crystal & symmetry & functional & result \\
\hline
InGa5AlSb7 & R3m, rhombohedral & hybrid DFT (HSE06) & unit-cell volume (hexagonal axes, Z = 3) 1253 Å³ \\
CoNiBe2 & Fm-3m & DFT (PBE) & unit-cell volume 140.0 Å³; number of atoms in the cell 16; volume per atom 8.750 Å³ \\